First-principles data

- trigonal Sn3VS4Te4 [P3m1], As_S defect (site 4 of 4), 1 in every 12 substituted: BEEF-vdW (remark: doubtful: the cells may differ in a second way, such as a distortion that only some of them made, so their differences needn't come from the stated change) DOS within ~0.4 eV of EF 0.545 states/eV per atom, spin polarization near the Fermi level 24.13 %, net μ_spin per cell 3.638 μ_B, largest single-site spin moment (m_max) 1.470 μ_B
- monoclinic intermetallic La8CuAg2 [C2/m]: r2SCAN meta-GGA average Bader charge of La 0.64 e, average Bader charge of Cu -1.68 e, average Bader charge of Ag -1.74 e
- Sr3BiN(110) [Pm-3m]/AgI(110) [F-43m]: r2SCAN+rVV10 work of separation 1.07 J m-2, closest atomic contact across the interface 2.10 angstrom, interface dipole -1.93 eV
- orthorhombic strontium scandium oxide (SrSc2O4) [Ama2], +1% biaxial (010) strain at constant perpendicular cell length: r2SCAN meta-GGA lowest Γ-point phonon frequency excluding acoustic modes (imaginary reported as negative) -43.28 cm^-1, mean electronic dielectric constant ε∞ 3.234, static refractive index n(0) averaged over directions 1.798
- Sr2ZnS3 [Pnma]: r2SCAN meta-GGA avg. Bader vol. (Sr) 18.8 Å^3, avg. Bader vol. (Zn) 12.8 Å^3, avg. Bader vol. (S) 30.5 Å^3
- tetragonal nickel palladium telluride (Ni4Pd6Te) [P4/mmm]: r2SCAN meta-GGA enthalpy of formation -0.02 eV atom⁻¹
- orthorhombic TlClO4 [Pnma]: r2SCAN meta-GGA calculated minimum direct energy gap 5.57 eV, calculated energy gap including spin-orbit interaction 5.07 eV
- rhombohedral Cu9S5: r2SCAN meta-GGA Cu 3d orbital occupancy per atom 9.8, occupied Cu 3d band center relative to the Fermi level -2.44 eV, S 3p orbital occupancy per atom 5.0, occupied S 3p band center relative to the Fermi level -4.81 eV